First-principles data

Q: What does r2SCAN give for Mg2PdBi2 (space group Ibam)?
A: The elastic tensor component C11 is 84.8 GPa, the elastic tensor component C12 is 42.7 GPa, the elastic tensor component C13 is 41.7 GPa, the elastic tensor component C22 is 76.1 GPa, the elastic tensor component C23 is 29.8 GPa and the elastic tensor component C33 is 70.4 GPa.

Q: What does r2SCAN give for CaV2O6 (space group C2/m)?
A: The elastic tensor component C46 is 15.8 GPa.

Q: What does r2SCAN+rVV10 give for C4H10CaN2O10 (space group C2/c)?
A: The elastic tensor component C44 is 11.7 GPa, the elastic tensor component C55 is 14.9 GPa, the elastic tensor component C66 is 16.9 GPa, the elastic tensor component C15 is -10.9 GPa, the elastic tensor component C25 is -7.9 GPa and the elastic tensor component C35 is -8.4 GPa.

Task: estimate the r2SCAN result for Zn2GaPN4 (space group I-4).
Answer: elastic tensor component C16 0.4 GPa

Q: What does r2SCAN give for Sr2ZnGa3 (space group Cm)?
A: The elastic tensor component C44 is 40.8 GPa, the elastic tensor component C55 is 25.5 GPa, the elastic tensor component C66 is 43.4 GPa, the elastic tensor component C15 is -4.7 GPa, the elastic tensor component C25 is 7.5 GPa and the elastic tensor component C35 is -6.8 GPa.

Task: estimate the r2SCAN+U result for pyroxmangite (MnSiO3).
Answer: elastic tensor component C44 55.4 GPa, elastic tensor component C55 43.6 GPa, elastic tensor component C66 41.8 GPa, elastic tensor component C14 8.4 GPa, elastic tensor component C15 10.3 GPa and elastic tensor component C16 10.9 GPa

Task: estimate the r2SCAN result for BaIrF6 (space group R-3).
Answer: elastic tensor component C11 76.7 GPa, elastic tensor component C12 22.0 GPa, elastic tensor component C13 22.3 GPa, elastic tensor component C33 108 GPa, elastic tensor component C44 19.1 GPa and elastic tensor component C14 -1.9 GPa

Task: estimate the r2SCAN result for MoPt2Zn (space group P4/mmm).
Answer: elastic tensor component C11 433 GPa, elastic tensor component C12 75.6 GPa, elastic tensor component C13 186 GPa, elastic tensor component C33 304 GPa, elastic tensor component C44 111 GPa and elastic tensor component C66 85.5 GPa

Q: What does r2SCAN+U give for Ba3Fe2SnO9 (space group P-3m1)?
A: The elastic tensor component C11 is 274 GPa, the elastic tensor component C12 is 84.8 GPa, the elastic tensor component C13 is 72.6 GPa, the elastic tensor component C33 is 286 GPa, the elastic tensor component C44 is 82.3 GPa and the elastic tensor component C14 is 15.7 GPa.

Q: What does r2SCAN give for Mg2SnF6 (space group P-31m)?
A: The elastic tensor component C11 is 128 GPa, the elastic tensor component C12 is 62.3 GPa, the elastic tensor component C13 is 58.1 GPa, the elastic tensor component C33 is 84.3 GPa, the elastic tensor component C44 is 34.4 GPa and the elastic tensor component C15 is -12.2 GPa.

Task: estimate the r2SCAN result for CuSnF6 (space group P-1).
Answer: elastic tensor component C45 -5.1 GPa, elastic tensor component C46 1.5 GPa and elastic tensor component C56 14.5 GPa

Task: estimate the r2SCAN result for Y2Rh2Si (space group C2/c).
Answer: elastic tensor component C44 25.6 GPa, elastic tensor component C55 42.4 GPa, elastic tensor component C66 52.6 GPa, elastic tensor component C15 -20.6 GPa, elastic tensor component C25 15.0 GPa and elastic tensor component C35 -4.2 GPa

Q: What does r2SCAN+rVV10 give for (O2)Bi2F6 (space group Cmce)?
A: The elastic tensor component C44 is 11.4 GPa, the elastic tensor component C55 is 14.2 GPa and the elastic tensor component C66 is 11.6 GPa.

Task: estimate the r2SCAN result for LaNiAl2 (space group Cmcm).
Answer: elastic tensor component C11 164 GPa, elastic tensor component C12 48.7 GPa, elastic tensor component C13 68.6 GPa, elastic tensor component C22 120 GPa, elastic tensor component C23 48.1 GPa and elastic tensor component C33 136 GPa

Q: What does r2SCAN give for La2Ir2Ge (space group C2/c)?
A: The elastic tensor component C11 is 159 GPa, the elastic tensor component C12 is 98.4 GPa, the elastic tensor component C13 is 83.3 GPa, the elastic tensor component C22 is 145 GPa, the elastic tensor component C23 is 87.7 GPa and the elastic tensor component C33 is 141 GPa.

Task: estimate the r2SCAN result for Mg3Pt2Ga (space group Fd-3m).
Answer: elastic tensor component C11 180 GPa, elastic tensor component C12 69.2 GPa and elastic tensor component C44 45.5 GPa

Task: estimate the r2SCAN result for MnSc2Se4 (space group Fd-3m).
Answer: elastic tensor component C11 85.7 GPa, elastic tensor component C12 53.7 GPa and elastic tensor component C44 30.6 GPa

Task: estimate the r2SCAN result for β-PbTeO3.
Answer: elastic tensor component C16 -7.1 GPa

Q: What does r2SCAN give for BaNiRhAs2 (space group I-4m2)?
A: The elastic tensor component C11 is 123 GPa, the elastic tensor component C12 is 27.0 GPa, the elastic tensor component C13 is 60.2 GPa, the elastic tensor component C33 is 92.9 GPa, the elastic tensor component C44 is 30.3 GPa and the elastic tensor component C66 is 8.6 GPa.

Task: estimate the r2SCAN result for Ba3Si6O9N4 (space group P3).
Answer: elastic tensor component C15 -16.2 GPa

Task: estimate the r2SCAN result for Y2Ir3Si (space group R-3m).
Answer: elastic tensor component C11 334 GPa, elastic tensor component C12 107 GPa, elastic tensor component C13 120 GPa, elastic tensor component C33 327 GPa, elastic tensor component C44 43.6 GPa and elastic tensor component C14 0.5 GPa

Q: What does r2SCAN give for KVO3 (space group Pbcm)?
A: The elastic tensor component C11 is 41.6 GPa, the elastic tensor component C12 is 25.0 GPa, the elastic tensor component C13 is 22.5 GPa, the elastic tensor component C22 is 49.5 GPa, the elastic tensor component C23 is 17.3 GPa and the elastic tensor component C33 is 76.1 GPa.

Q: What does r2SCAN+rVV10 give for C10H30N4NiO6 (space group P-1)?
A: The elastic tensor component C45 is -0.4 GPa, the elastic tensor component C46 is -0.4 GPa and the elastic tensor component C56 is 1.9 GPa.

Q: What does r2SCAN give for V3Mo2B6 (space group Cmmm)?
A: The elastic tensor component C11 is 617 GPa, the elastic tensor component C12 is 160 GPa, the elastic tensor component C13 is 154 GPa, the elastic tensor component C22 is 601 GPa, the elastic tensor component C23 is 186 GPa and the elastic tensor component C33 is 530 GPa.